Simulation summary

Formula; Symmetry; Theory; Result
CaMg3F8; Immm; PET-MAD-S 1.6+D3(BJ) (machine-learned potential); "conventional cell volume 285.7 Å³; number of atoms in the cell 24"
indium vanadate (InVO4); Cmcm; PBE+U; conventional cell volume (24 atoms) 343.7 Å³
HfZr2VN4; Cm; GGA-PBEsol; "conventional cell volume 174.6 Å³; number of atoms in the cell 16"
YNpSb2; P4/mmm; PET-OMat-S (machine-learned potential); "conventional cell volume (Z = 1) 121.2 Å³; volume per atom 30.30 Å³"
Ag2NiF4; P21/c; r²SCAN; "conventional cell volume 180.2 Å³; number of atoms in the cell 14"
C6H6S6; P21/c; r2SCAN+D3(BJ); "conventional cell volume 477.3 Å³; number of formula units Z 2; volume per atom 13.26 Å³"
LiPtBi; F-43m; r²SCAN; "conventional cell volume 253.8 Å³; number of atoms in the cell 12"
CsCu2I3; Cmcm; GGA-PBE; "conventional cell volume 899.0 Å³; number of formula units Z 4"
K2HgZn2GeTe6; C2/c; r2SCAN+rVV10; conventional cell volume (96 atoms) 3225 Å³
ordered Cd0.25Hg0.5Zn0.25Te; R3m; vdW-DF2; conventional cell volume (hexagonal axes, 24 atoms) 922.6 Å³
LaW3O9; P4/mmm; r²SCAN; "conventional cell volume 175.6 Å³; number of atoms in the cell 13; volume per atom 13.51 Å³"
NiTi; P31m; r²SCAN; conventional cell volume (Z = 9) 240.1 Å³
K4NaAs2; R-3m; r2SCAN+rVV10; conventional cell volume (hexagonal axes, Z = 3) 848.0 Å³
CsNbMoO6; Ima2; r²SCAN; conventional cell volume (Z = 4) 568.8 Å³
Heusler Ni2TiGa; Fm-3m; GGA-PBEsol; conventional cell volume (16 atoms) 196.5 Å³
Hf3Pd5; P4/mmm; r²SCAN; conventional cell volume (8 atoms) 136.8 Å³
Ag3Pd; Pm-3m; HSE; "conventional cell volume 67.59 Å³; number of formula units Z 1"
Rb2Na2Cd2Te3Se; Pm; GGA-PBEsol; "conventional cell volume 335.8 Å³; number of atoms in the cell 10; volume per atom 33.58 Å³"
NiSi3P3; Imm2; r²SCAN; "conventional cell volume 492.2 Å³; number of formula units Z 4; volume per atom 17.58 Å³"
UHfC2; R-3m; r²SCAN; "conventional cell volume (hexagonal axes) 167.4 Å³; number of atoms in the cell 12"
Bi2TiWO8; P2221; r²SCAN; conventional cell volume (Z = 2) 320.6 Å³
chalcopyrite LiInS2; I-42d; HSE; conventional cell volume (16 atoms) 365.0 Å³
Ti10O19; C2/m; r²SCAN; "conventional cell volume 653.7 Å³; number of atoms in the cell 58; volume per atom 11.27 Å³"
WCrAlC; P63mc; GGA-PBEsol; "conventional cell volume 96.07 Å³; number of formula units Z 2"
LaZnSi; I41md; GGA-PBEsol; "conventional cell volume 260.0 Å³; number of atoms in the cell 12"
LaLuNb2S8; I-4; r²SCAN; conventional cell volume (Z = 2) 565.9 Å³
KAg3O4; Pm-3n; r²SCAN; "conventional cell volume 214.2 Å³; number of atoms in the cell 16; volume per atom 13.39 Å³"
Ba4Mn3O10; Cmce; r²SCAN; "conventional cell volume 950.0 Å³; number of formula units Z 4; volume per atom 13.97 Å³"
InGa3Al4N8; P3m1; GGA-PBEsol; "conventional cell volume 182.3 Å³; number of formula units Z 1"
ZrHfNiSi3; Amm2; MACE-MPA-0 (machine-learned potential); conventional cell volume (Z = 2) 192.9 Å³
Hf9Zr5Ge2O32; P1; HSE; "conventional cell volume 528.0 Å³; number of formula units Z 1; volume per atom 11.00 Å³"
Sr4Cu4Sb3As; I4mm; r²SCAN; "conventional cell volume 597.5 Å³; number of formula units Z 2"